{"formula": "silver ferricyanide (Ag3Fe(CN)6)", "sg": "P-31m, No. 162", "xc": "DFT-r2SCAN", "vibrational entropy at 50 K [J/(mol K)]": 80, "vibrational entropy at 100 K [J/(mol K)]": 168, "vibrational entropy at 200 K [J/(mol K)]": 307, "vibrational entropy at 298 K [J/(mol K)]": 416, "vibrational entropy at 600 K [J/(mol K)]": 638, "vibrational entropy at 1000 K [J/(mol K)]": 818}
{"formula": "fergusonite gadolinium niobate (GdNbO4)", "xc": "DFT-r2SCAN", "heat capacity Cv at 50 K [J/(mol K)]": 18.6, "heat capacity Cv at 100 K [J/(mol K)]": 50.4, "heat capacity Cv at 200 K [J/(mol K)]": 92.4, "heat capacity Cv at 298 K [J/(mol K)]": 114.6, "heat capacity Cv at 600 K [J/(mol K)]": 138.6, "heat capacity Cv at 1000 K [J/(mol K)]": 145.2}
{"formula": "NbHf3N4", "sg": "Pmmm, No. 47", "xc": "PBEsol+DMFT", "Sommerfeld coefficient γ [mJ/(mol K²)]": 6.440}
{"formula": "Al3CaLiN4", "sg": "I4_1/a, No. 88", "case": "element: Ca", "xc": "r2SCAN, harmonic", "r2SCAN first phonon gap ω_top/ω_bottom (no gap = 1)": 1, "r2SCAN zero-point vibrational energy [meV/atom]": 85.7, "vib. entropy (298 K, r2SCAN) [J/(mol K)]": 121.5, "average vibrational frequency of Ca (r2SCAN) [cm⁻¹]": 181, "mean force constant of Ca (r2SCAN) [N/m]": 98, "1D u_rms(Ca) at 0 K (r2SCAN) [Å]": 0.0548}
{"formula": "Ag2CdIn2", "sg": "C2/m", "xc": "DFT-r2SCAN", "energy above the ground-state hull [meV/atom]": 15, "cohesive energy per atom [eV/atom]": 2.37, "density of states at the Fermi level [per eV per atom]": 0.23, "band-structure Sommerfeld coefficient γ_band [mJ/(mol K²)]": 2.70, "mass density [g/cm³]": 8.44}
{"formula": "Al2La2GeS8", "sg": "Cmc2_1, No. 36", "xc": "DFT-r2SCAN", "vibrational entropy at 50 K [J/(mol K)]": 38, "vibrational entropy at 100 K [J/(mol K)]": 118, "vibrational entropy at 200 K [J/(mol K)]": 263, "vibrational entropy at 298 K [J/(mol K)]": 370, "vibrational entropy at 600 K [J/(mol K)]": 581, "vibrational entropy at 1000 K [J/(mol K)]": 744}
{"formula": "AuV4C2As", "sg": "P-6m2, No. 187", "xc": "DFT-r2SCAN", "energy above the ground-state hull [meV/atom]": 52, "cohesive energy per atom [eV/atom]": 5.54, "density of states at the Fermi level [per eV per atom]": 0.67, "band-structure Sommerfeld coefficient γ_band [mJ/(mol K²)]": 12.64, "mass density [g/cm³]": 8.56, "formation energy per atom including spin-orbit coupling [eV/atom]": -0.521}
{"formula": "Ca8B3N8", "sg": "C2/m", "xc": "DFT-r2SCAN", "energy above the ground-state hull [meV/atom]": 81, "cohesive energy per atom [eV/atom]": 5.05, "density of states at the Fermi level [per eV per atom]": 0.07, "band-structure Sommerfeld coefficient γ_band [mJ/(mol K²)]": 3.2, "mass density [g/cm³]": 2.83}
{"formula": "Nb3Hf2P2", "sg": "C2/m, No. 12", "xc": "DFT-r2SCAN", "energy above the ground-state hull [meV/atom]": 100, "cohesive energy per atom [eV/atom]": 6.41, "density of states at the Fermi level [per eV per atom]": 0.45, "band-structure Sommerfeld coefficient γ_band [mJ/(mol K²)]": 7.35, "mass density [g/cm³]": 9.54, "formation energy per atom including spin-orbit coupling [eV/atom]": -0.869}
{"formula": "amorphous Sb30Si15Se55", "xc": "r2SCAN+rVV10", "remark": "a learned potential made the glass", "vibrational contribution to the entropy at 300 K [k_B per atom]": 4.91, "energy of zero-point motion [meV/atom]": 29.4}
{"formula": "Ce3AlC", "sg": "Pm-3m", "xc": "DFT-r2SCAN", "heat capacity Cv at 50 K [J/(mol K)]": 51.0, "heat capacity Cv at 100 K [J/(mol K)]": 86.5, "heat capacity Cv at 200 K [J/(mol K)]": 111.0, "heat capacity Cv at 298 K [J/(mol K)]": 118.0, "heat capacity Cv at 600 K [J/(mol K)]": 123.0, "heat capacity Cv at 1000 K [J/(mol K)]": 124.0}
{"formula": "PtZnTeO6", "sg": "P-31c, No. 163", "xc": "DFT-r2SCAN", "heat capacity Cv at 50 K [J/(mol K)]": 24.3, "heat capacity Cv at 100 K [J/(mol K)]": 62.1, "heat capacity Cv at 200 K [J/(mol K)]": 124.2, "heat capacity Cv at 298 K [J/(mol K)]": 162.9, "heat capacity Cv at 600 K [J/(mol K)]": 205.2, "heat capacity Cv at 1000 K [J/(mol K)]": 216.9}
{"formula": "CoRuCaAs2", "sg": "I-4m2, No. 119", "case": "(1 0 0) facet, 4.0 Å thick film", "xc": "PBEsol+DMFT", "Sommerfeld coefficient γ [mJ/(mol K²)]": 18.685}
{"formula": "AgPdHf4", "sg": "Cmmm, No. 65", "xc": "PBEsol+DMFT", "Sommerfeld coefficient γ [mJ/(mol K²)]": 5.772}
{"formula": "CoGaSn", "sg": "I4/mmm", "xc": "DFT-r2SCAN", "energy above the ground-state hull [meV/atom]": 165, "cohesive energy per atom [eV/atom]": 3.57, "density of states at the Fermi level [per eV per atom]": 0.34, "band-structure Sommerfeld coefficient γ_band [mJ/(mol K²)]": 2.40, "mass density [g/cm³]": 8.54, "formation energy per atom including spin-orbit coupling [eV/atom]": 0.041}
{"formula": "Y5GeSi2", "sg": "I4/mcm, No. 140", "xc": "DFT-r2SCAN", "energy above the ground-state hull [meV/atom]": 59, "cohesive energy per atom [eV/atom]": 5.00, "density of states at the Fermi level [per eV per atom]": 0.95, "band-structure Sommerfeld coefficient γ_band [mJ/(mol K²)]": 18.00, "mass density [g/cm³]": 4.86}
{"formula": "Pt6PdLi", "sg": "Fm-3m, No. 225", "xc": "DFT-r2SCAN", "energy above the ground-state hull [meV/atom]": 0.0, "cohesive energy per atom [eV/atom]": 5.23, "density of states at the Fermi level [per eV per atom]": 1.05, "band-structure Sommerfeld coefficient γ_band [mJ/(mol K²)]": 19.76, "mass density [g/cm³]": 18.1, "formation energy per atom including spin-orbit coupling [eV/atom]": -0.252}
{"formula": "niobium trisulfide-HP (NbS3)", "sg": "P2_1/m, No. 11", "measured": "NbS3 (distorted ZrSe3 type, P-1): density = 4.143 g/cm³", "xc": "r2SCAN+rVV10", "energy above the ground-state hull [meV/atom]": 0.0, "cohesive energy per atom [eV/atom]": 4.97, "density of states at the Fermi level [per eV per atom]": 0.11, "band-structure Sommerfeld coefficient γ_band [mJ/(mol K²)]": 1.08, "mass density [g/cm³]": 4.16}
{"formula": "HgZnPd2Pt8", "sg": "I4/mmm, No. 139", "case": "using the Pt8Ni2ZnHg cell parameters", "xc": "PBEsol+DMFT", "Sommerfeld coefficient γ [mJ/(mol K²)]": 42.20}
{"formula": "Ba2Bi3", "sg": "Pnna", "xc": "r2SCAN+rVV10", "energy above the ground-state hull [meV/atom]": 16, "cohesive energy per atom [eV/atom]": 3.36, "density of states at the Fermi level [per eV per atom]": 0.29, "band-structure Sommerfeld coefficient γ_band [mJ/(mol K²)]": 3.45, "mass density [g/cm³]": 7.65, "formation energy per atom including spin-orbit coupling [eV/atom]": -0.950}
{"formula": "InPtSr2", "sg": "Amm2, No. 38", "xc": "DFT-r2SCAN", "energy above the ground-state hull [meV/atom]": 77, "cohesive energy per atom [eV/atom]": 3.60, "density of states at the Fermi level [per eV per atom]": 0.63, "band-structure Sommerfeld coefficient γ_band [mJ/(mol K²)]": 5.96, "mass density [g/cm³]": 6.43, "formation energy per atom including spin-orbit coupling [eV/atom]": -0.661}
{"formula": "Zn5Rh", "sg": "Immm, No. 71", "xc": "DFT-r2SCAN", "energy above the ground-state hull [meV/atom]": 30, "cohesive energy per atom [eV/atom]": 2.39, "density of states at the Fermi level [per eV per atom]": 0.20, "band-structure Sommerfeld coefficient γ_band [mJ/(mol K²)]": 2.82, "mass density [g/cm³]": 8.77}
{"formula": "Al3Mn4W2C3", "sg": "C2/c, No. 15", "xc": "DFT-r2SCAN", "energy above the ground-state hull [meV/atom]": 111, "cohesive energy per atom [eV/atom]": 5.33, "density of states at the Fermi level [per eV per atom]": 0.34, "band-structure Sommerfeld coefficient γ_band [mJ/(mol K²)]": 9.6, "mass density [g/cm³]": 7.88, "formation energy per atom including spin-orbit coupling [eV/atom]": -0.115}
{"formula": "Zn5PdMg6", "sg": "P2/m, No. 10", "xc": "DFT-r2SCAN", "energy above the ground-state hull [meV/atom]": 52, "cohesive energy per atom [eV/atom]": 2.01, "density of states at the Fermi level [per eV per atom]": 0.28, "band-structure Sommerfeld coefficient γ_band [mJ/(mol K²)]": 7.9, "mass density [g/cm³]": 4.72}